Simulation summary

(010)-oriented Bi₃Sc₄Te surface in #65 by r²SCAN (remark: on the Sc2BiTe side of (010), next to Bi and Sc, at a higher saddle than the lowest, with the bond at 1.36 Å) -> DFT-r2SCAN transition-state energy for bond cleavage in N₂ 1.850 eV